GGA-PBEsol gives Hf₂TiW₃C₂ (P3m1) a unit cell volume (8 atoms) of 117.0 Å³.
GFN1-xTB (tight binding) predicts that Ge₅Sn (P2/m) has a volume of the conventional unit cell (Z = 2) of 305.8 Å³.
HSE06 hybrid DFT gives VNb₂W₃ (P4/mmm) a unit-cell volume of 95.53 Å³, a number of formula units Z of 1 and a volume per atom of 15.92 Å³.
B3LYP predicts that calcite-type GaBO3 (R-3c) has a conventional cell volume (hexagonal axes) of 263.7 Å³ and a number of atoms in the cell of 30.